First-principles data

monoclinic Sr2H4SeS3 (#8)
functional: HSE06+D3(BJ)
unit-cell volume (20 atoms): 427.5 Å³